First-principles data

compound & symmetry & system & theory & result \\
\hline
barium magnesium hydride BaMgH$_{4}$ & #63 & - & r²SCAN & zz component of the Ba electric-field-gradient tensor in its principal axis system 3.22 ×10²¹ V/m²; asymmetry parameter η of the Ba EFG tensor 0.51; modulus of the barium nuclear quadrupole coupling e²Qq/h 18.4 MHz; highest nuclear quadrupole resonance frequency of barium 9.57 MHz; zz component of the Mg electric-field-gradient tensor in its principal axis system 1.89 ×10²¹ V/m²; asymmetry parameter η of the Mg EFG tensor 0.35 \\
calcium zirconium oxide Ca$_{3}$Zr$_{2}$O$_{7}$ & #63 & electrons as charge carriers & r²SCAN + spin-orbit coupling & thermopower at 600 K for a doping level of 1e+18 cm⁻³ -583 uV/K; thermopower at 600 K for a doping level of 1e+19 cm⁻³ -386 uV/K; thermopower at 600 K for a doping level of 1e+20 cm⁻³ -196 uV/K; thermopower at 600 K for a doping level of 1e+21 cm⁻³ -61 uV/K \\
IrBi2 & P21/c & (11-1) surface & r²SCAN+rVV10 & surface energy σ 1.14 J m⁻² \\
strontium aluminum tungsten nitride Sr$_{3}$AlWN$_{5}$ & #15 & - & r²SCAN & net magnetization 0.00 μB per atom \\